First-principles data

According to DFT (r2SCAN), tetragonal RhAuZn₂ (space group I4/mmm, No. 139) has a formation energy per atom of -0.4 eV per atom.